{"formula": "monoclinic CsSrNp2O7", "sg": "C2/m", "case": "recoil-free γ-ray resonance absorption by neptunium-237", "xc": "r2SCAN meta-GGA", "average Mössbauer isomer shift (IS) referenced to NpAl2 [mm/s]": -44}